Calculated properties

Zr2Fe2Rh2GaAl [#115] | r2SCAN | net magnetic moment 0.00 μB per atom
PbSn [#216] | r2SCAN+rVV10 | net magnetic moment 0.00 μB per atom